At the G0W0 from r²SCAN, with spin-orbit coupling where it matters, averaged at 300 K, over all directions level, GaSbTe [Pnma] shows a mean electron mass by G0W0 of 0.239 mₑ.

According to r²SCAN+rVV10, monoclinic AgHg2InS4 [Cm] has a nearest neighbours (In–S) of 2.43 Å, a nearest neighbours (Hg–S) of 2.49 Å and a nearest neighbours (Ag–S) of 2.50 Å.

At the DFT (r2SCAN) level, monoclinic CmIrO4 [P21/c] shows a formation energy with spin-orbit coupling of -1.992 eV/atom.

At the r²SCAN+rVV10 with HSE06 band edges level, an interstitial hydrogen atom in tetragonal Cu2GaAlTe4 [I-4] (at the chemical potential limit most favorable to the defect) shows a formation energy with Fermi level in mid gap of 1.72 eV.

At the r²SCAN with HSE06 band edges level, F on O's site in Rb2SbB3O8 [P21/c] (site 4e at 0.05 0.65 0.71, in the growth that favours it most) shows a formation energy with Fermi level at valence band top (charge +1) of -2.28 eV, a formation energy with Fermi level at valence band top (charge 0) of 1.68 eV and a formation energy with Fermi level at valence band top (charge -1) of 5.00 eV.

At the DFT (r2SCAN) level, tetragonal Ca2Pt3ZnSi4 [P-4m2] shows an interband ε2 (0.5 eV) of 59, an interband ε2 (0.75 eV) of 37, an interband ε2 (1 eV) of 26, an interband ε2 (1.25 eV) of 20, an interband ε2 (1.5 eV) of 20 and an interband ε2 (2 eV) of 12.

According to r²SCAN+rVV10, tetragonal ReTeSeCl4 [I-4] has a mean Bader charge (Re) of 0.92 e, a mean Bader charge (Te) of 1.22 e, a mean Bader charge (Se) of -0.16 e and a mean Bader charge (Cl) of -0.49 e.

According to r²SCAN+rVV10, Ni3Zn [Pm-3m] has an elongation of the equilibrium shape of 1, a flatness of the equilibrium shape of 1, a share of the equilibrium shape on its main form of face of 56 %, a mean surface energy of the equilibrium shape of 2.298 J/m², a formation energy of a 5 nm particle of 0.092 eV per atom and a sphericity of the equilibrium shape of 0.95.

According to r²SCAN+U, rhombohedral CaCoF6 [R-3] (300 K) has a frequency below which heat is carried (50%) of 40 cm-1 and a frequency below which heat is carried (90%) of 224 cm-1.

At the r²SCAN+U level, rhombohedral CaBi2MnO6 [R3] (300 K) shows a lattice thermal conductivity of 1.8 W/(m K), an isotopically pure lattice thermal conductivity of 1.8 W/(m K), a lattice thermal conductivity in 100 nm grains of 1.5 W/(m K), a lattice thermal diffusivity of 0.70 mm²/s, an isochoric heat capacity of 2.51 MJ/(m³ K) and a heat capacity weighted anharmonic linewidth percent of frequency of 6.1.

According to DFT (r2SCAN), tetragonal Sr2MgIr4Sb3 [P-4m2] has an absorption of a small sphere in water (400 to 700 nm) of 21 μm²/μm³ and an absorption of a small sphere in water (700 to 1350 nm) of 5.9 μm²/μm³.

At the DFT (r2SCAN) level, orthorhombic Mg3Ti2O7 [Cmc21] (remark: signs depend on the cell's orientation) shows a Pockels coefficient (r33) of 28.9 pm/V, a Pockels coefficient (r42) of 14.1 pm/V, a Pockels coefficient (r23) of 11.0 pm/V, a Pockels coefficient (r13) of 4.89 pm/V and a Pockels coefficient (r51) of 0.81 pm/V.

According to DFT (r2SCAN), tetragonal La2YCoIn [P4/mmm] has a unscreened plasma energy of free electrons of 3.70 eV, a least unscreened plasma energy over polarisations of 2.78 eV, a lowest plasmon of 11.32 eV, a sunlight absorbed by an opaque piece of 43 %, a daylight through a 10 nm film of 28 % and a width of hyperbolic range of 0.00 eV.

According to PET-MAD-S 1.6 (machine-learned potential), triclinic WMo2 [P-1] (biaxial ε_∥ = +3%, (010) plane) has a volume of 16.4 Å³ per atom.

At the DFT (r2SCAN) level, SrBi(BF4)F6 [P21/c] shows an elastic constant (C44) of 20.8 GPa, an elastic constant (C55) of 9.9 GPa, an elastic constant (C66) of 10.1 GPa, an elastic constant (C15) of 2.5 GPa, an elastic constant (C25) of 0.7 GPa and an elastic constant (C35) of 1.1 GPa.

According to r²SCAN+rVV10, rhombohedral LiScIn2I6 [R3] has a formation energy of -1.01 eV per atom.

According to DFT (r2SCAN), triclinic Ag2HgNpO6 [P-1] has an energy above hull of 58 meV/atom, a cohesive energy of 4.04 eV/atom, a density of 7.93 g/cm³ and a formation energy with spin-orbit coupling of -1.317 eV/atom.

According to r²SCAN+U, triclinic NiV(BO3)2 [P-1] has a mean electron effective mass of 16.00 electron masses.

At the r²SCAN+U shifted to the HSE06 gap level, monoclinic TlCoGaF6 [C2] shows an onset of direct absorption at 1 per μm of 5.97 eV, a calculated onset above band gap of 0.86 eV, an onset of direct absorption at 10 per μm of 6.68 eV, a direct absorption at 589 nm of 0.00 per μm and an efficiency of an ideal solar cell 0.5 μm thick by direct absorption of 0.0 %.

At the r²SCAN+rVV10 level, monoclinic PCl5 [C2/m] shows a shear modulus of 4.9 GPa, a Young's modulus of 13.3 GPa, a Poisson ratio of 0.36, a density of 2.33 g/cm³, a hydrostatic bulk modulus of 14.8 GPa and a universal anisotropy index of 5.9. Experiment gives PCl5 (P4/n) a density of 2100 kg/m³ (298 K).

At the hybrid DFT (HSE06) level, tetragonal Mg6ZnCoO8 [P4/mmm] shows a calculated band gap of 4.44 eV.

According to DFT (r2SCAN), hexagonal MgIn2Ga6 [P6/mmm] has an electrons per atom (filled shells, Ga 4p) of 2.0 and a band centre from the Fermi level (filled shells, Ga 4p) of -3.59 eV.

According to DFT (r2SCAN), orthorhombic Y3Rh4As4 [Immm] has an interband ε2 (0.5 eV) of 34, an interband ε2 (0.75 eV) of 28, an interband ε2 (1 eV) of 25, an interband ε2 (1.25 eV) of 20, an interband ε2 (1.5 eV) of 16 and an interband ε2 (2 eV) of 17.

At the r²SCAN+rVV10 level, orthorhombic PbTm2Se4 [Pnma] shows a mean electron effective mass of 1.40 electron masses.

According to DFT (r2SCAN), TiIrZn2 [Pmmn] has a nearest neighbours (Ti–Ir) of 2.60 Å and a nearest neighbours (Zn–Zn) of 2.63 Å.

According to r²SCAN+rVV10, cubic PtTlBi [F-43m] has a net magnetic moment of 0.00 μB per atom.

According to DFT-PBEsol, Mg2CdHgZn2Te6 [P2] (-1.2% biaxial strain in the (001) plane) has an energy relative to the unstrained cell of 2.128 meV/atom and a mean in-plane stress, positive in tension of -1.018 GPa.

According to r²SCAN+rVV10, Cu3InO6 [Cmmm] has a net magnetic moment of 0.00 μB per atom.

At the r²SCAN+rVV10 with HSE06 band edges level, a TiNBr/BiOI heterobilayer shows an electron barrier from the lower sheet into the upper of -0.584 eV.

According to r²SCAN with spin–orbit coupling, Ni5Pd [Cmmm] has a spin magnetisation of 0.70 T.

According to DFT (r2SCAN), monoclinic LaYRh [P21/c] has a wavelength (dip in reflectance) of 470 nm and a reflectance (dip in reflectance) of 41 %.

At the DFT (r2SCAN) level, monoclinic AuZn2Sn [Cm] shows a colour CIELAB (L*) of 88, a colour CIELAB (a*) of 0.00, a colour CIELAB (b*) of 2 and a colour CIELAB (C*) of 2.